DFT results

In1 Sb1 Te2 (I4/mcm, No. 140) was studied in PBEsol, where its unit-cell volume equals 479.8 Å³, its number of formula units Z equals 4 and its volume per atom equals 29.99 Å³.

Ba3 Ge2 O8 Sr1 (Amm2, No. 38) was studied in PBEsol, where its conventional cell volume equals 398.1 Å³ and its number of formula units Z equals 2.

Within r2SCAN+rVV10, Sn(SH)I (C2/m) is found to have a volume of the unit cell (16 atoms) of 406.2 Å³.

Within r2SCAN+rVV10, Os1 Se2 (Pnnm, No. 58) is found to have a unit cell volume of 110.2 Å³ and a number of atoms in the cell of 6.

Within LDA, Mo1 Ni1 (P-6m2, No. 187) is found to have a volume of the conventional unit cell (Z = 1) of 25.28 Å³ and a volume per atom of 12.64 Å³.

NbWCu2Al4 (C2) was studied in PBEsol, where its conventional cell volume equals 693.1 Å³ and its number of atoms in the cell equals 48.

Within PET-OMat-S (machine-learned potential), Cd4 Mg2 S3 Se3 (P3m1, No. 156) is found to have a volume of the conventional unit cell (12 atoms) of 323.6 Å³.

Ir1 Ru1 W2 (Cmmm, No. 65) was studied in OFR2, where its volume of the unit cell equals 117.7 Å³ and its number of formula units Z equals 2.

Ca1 In4 Sc2 (I4/mmm, No. 139) was studied in r2SCAN, where its unit cell volume equals 347.4 Å³ and its number of formula units Z equals 2.

Within r2SCAN, Al2 In2 P3 Sb1 (R3m, No. 160) is found to have a volume of the unit cell (hexagonal axes) of 600.3 Å³ and a number of formula units Z of 3.

Within r2SCAN, TiWMo6Co8Si8 (Pm) is found to have a conventional cell volume of 288.5 Å³ and a number of formula units Z of 1.

Al16 Hf6 Rh7 (Fm-3m, No. 225) was studied in r2SCAN, where its volume of the unit cell (Z = 4) equals 1824 Å³.

Within vdW-DF-cx, Na1 Nb1 Se4 Ta1 (P3m1, No. 156) is found to have a cell volume (7 atoms) of 150.8 Å³.

14H-SiC was studied in WC, where its conventional cell volume (Z = 14) equals 293.9 Å³.

As1 Fe1 O6 Pb2 (Fm-3m, No. 225) was studied in PBEsol (remark: not the ground state), where its unit cell volume equals 467.2 Å³ and its number of atoms in the cell equals 40.

Cd4 S2 Se1 Te1 (I-42m, No. 121) was studied in r2SCAN+rVV10, where its cell volume V equals 449.0 Å³ and its number of formula units Z equals 2.

Be4 Cd1 Se8 Zn3 (P3m1, No. 156) was studied in PET-MAD-S 1.6 (machine-learned potential), where its unit-cell volume (16 atoms) equals 329.8 Å³ and its volume per atom equals 20.61 Å³.

NiAuMg2 (P4/mmm) was studied in PET-OMAD-S (machine-learned potential) (remark: doubtful: it relaxed to a cell whose proportions differ from the given one's by over 8%), where its unit cell volume (Z = 1) equals 61.88 Å³ and its volume per atom equals 15.47 Å³.

Within HSE06, Cd3 Hg1 Se4 (I-42m, No. 121) is found to have a cell volume (16 atoms) of 465.8 Å³ and a volume per atom of 29.11 Å³.

Within optB88-vdW, Co1 Mn1 Ta4 (I422, No. 97) is found to have a unit cell volume (Z = 2) of 188.8 Å³.

Within PBEsol, Al2 As1 Bi1 (P-4m2, No. 115) is found to have a volume of the unit cell of 108.4 Å³ and a number of formula units Z of 1.

Cu1 Lu1 O2 (R-3m, No. 166) was studied in N12, where its volume of the unit cell (hexagonal axes) equals 173.3 Å³ and its number of formula units Z equals 3.

Be2 F7 Sc1 (C2/m, No. 12) was studied in r2SCAN, where its volume of the unit cell equals 667.6 Å³ and its number of formula units Z equals 4.

Pb1 S3 Ti1 (Pm-3m, No. 221) was studied in r2SCAN, where its unit-cell volume equals 107.8 Å³, its number of atoms in the cell equals 5 and its volume per atom equals 21.57 Å³.

Mg1 Te3 Zn2 (Imm2, No. 44) was studied in PBEsol, where its unit cell volume equals 356.0 Å³ and its number of atoms in the cell equals 12.

Within PBEsol, Ge1 Sc2 Se1 (P4/mmm, No. 123) is found to have a volume of the conventional unit cell of 79.56 Å³, a number of formula units Z of 1 and a volume per atom of 19.89 Å³.

Nb3VRu2 (Pm) was studied in PBEsol, where its unit cell volume (6 atoms) equals 92.56 Å³ and its volume per atom equals 15.43 Å³.

Within rev-vdW-DF2, B1 Hf1 S1 Ti1 (P6<sub>3</sub>mc, No. 186) is found to have a volume of the unit cell of 115.6 Å³ and a number of atoms in the cell of 8.

Within r2SCAN, SnGeSi (P-3m1) is found to have a unit cell volume of 153.8 Å³ and a number of formula units Z of 2.

Within PBE, ThCr2Si2-type SrCo<sub>2</sub>P<sub>2</sub> (I4/mmm, No. 139) is found to have a unit-cell volume (10 atoms) of 166.4 Å³.

Al1 Fe4 Si1 (P3m1, No. 156) was studied in r2SCAN, where its unit cell volume (Z = 1) equals 69.84 Å³.

Ag2 Au2 Ba1 Mg6 (Amm2, No. 38) was studied in r2SCAN, where its unit-cell volume (Z = 2) equals 486.4 Å³.